r²SCAN+rVV10 run on Mg2Al2Te2Se3 in #164 finished: bulk over shear modulus = 1.72, longitudinal sound speed = 3.81 km/s, transverse sound speed = 2.18 km/s, mean sound speed = 2.42 km/s, Debye temperature = 244 K, minimum lattice thermal conductivity = 0.52 W/(m K)
r²SCAN+U run on Co5Mn3O16 in #8 finished: bulk over shear modulus = 1.78, longitudinal sound speed = 7.29 km/s, transverse sound speed = 4.13 km/s, mean sound speed = 4.59 km/s, Debye temperature = 643 K, minimum lattice thermal conductivity = 1.9 W/(m K)
DFT (r2SCAN) run on IrPtSn2 in #164 (remark: metallic, and in good metals electrons carry most of the heat) finished: bulk over shear modulus = 2.80, longitudinal sound speed = 4.22 km/s, transverse sound speed = 2.08 km/s, mean sound speed = 2.33 km/s, Debye temperature = 256 K, minimum lattice thermal conductivity = 0.64 W/(m K)
DFT (r2SCAN) run on Cu2GeS3 in #44 finished: bulk over shear modulus = 2.28, longitudinal sound speed = 5.38 km/s, transverse sound speed = 2.83 km/s, mean sound speed = 3.16 km/s, Debye temperature = 357 K, minimum lattice thermal conductivity = 0.88 W/(m K); vs measured: Cu2GeS3 (Cc): Debye temperature = 254 K (300 K); Cu2GeS3 (high-temperature cubic, F-43m): longitudinal speed of sound = 5.66 km/s (polycrystal, ultrasonic)
DFT (r2SCAN) run on Rh4Sn3P in #6 (remark: metallic, and in good metals electrons carry most of the heat) finished: bulk over shear modulus = 2.96, longitudinal sound speed = 4.57 km/s, transverse sound speed = 2.21 km/s, mean sound speed = 2.48 km/s, Debye temperature = 285 K, minimum lattice thermal conductivity = 0.74 W/(m K)
DFT (r2SCAN) run on V6PdAs in Pm-3 (remark: metallic, and in good metals electrons carry most of the heat) finished: bulk over shear modulus = 2.14, longitudinal sound speed = 6.62 km/s, transverse sound speed = 3.56 km/s, mean sound speed = 3.97 km/s, Debye temperature = 497 K, minimum lattice thermal conductivity = 1.4 W/(m K)
DFT (r2SCAN) run on weberite-type Ag2MgInF7 finished: bulk over shear modulus = 3.01, longitudinal sound speed = 4.51 km/s, transverse sound speed = 2.17 km/s, mean sound speed = 2.44 km/s, Debye temperature = 301 K, minimum lattice thermal conductivity = 0.85 W/(m K)
DFT (r2SCAN) run on Ca2Ga3Sn in #8 (remark: metallic, and in good metals electrons carry most of the heat) finished: bulk over shear modulus = 1.88, longitudinal sound speed = 4.22 km/s, transverse sound speed = 2.35 km/s, mean sound speed = 2.62 km/s, Debye temperature = 275 K, minimum lattice thermal conductivity = 0.62 W/(m K)
DFT (r2SCAN) run on Sc4PS3 in Pm-3m (remark: metallic, and in good metals electrons carry most of the heat) finished: bulk over shear modulus = 1.59, longitudinal sound speed = 7.43 km/s, transverse sound speed = 4.34 km/s, mean sound speed = 4.82 km/s, Debye temperature = 548 K, minimum lattice thermal conductivity = 1.3 W/(m K)
DFT (r2SCAN) run on Hf3Mn2Co in #47 (remark: metallic, and in good metals electrons carry most of the heat) finished: bulk over shear modulus = 1.84, longitudinal sound speed = 4.33 km/s, transverse sound speed = 2.43 km/s, mean sound speed = 2.71 km/s, Debye temperature = 318 K, minimum lattice thermal conductivity = 0.80 W/(m K)
r²SCAN+rVV10 run on C4H12F3FeN2O4S in #2 finished: bulk over shear modulus = 1.97, longitudinal sound speed = 4.79 km/s, transverse sound speed = 2.64 km/s, mean sound speed = 2.94 km/s, Debye temperature = 433 K, minimum lattice thermal conductivity = 1.4 W/(m K)
DFT (r2SCAN) run on spinel Y2ZnS4 finished: bulk over shear modulus = 2.24, longitudinal sound speed = 5.54 km/s, transverse sound speed = 2.93 km/s, mean sound speed = 3.28 km/s, Debye temperature = 340 K, minimum lattice thermal conductivity = 0.77 W/(m K)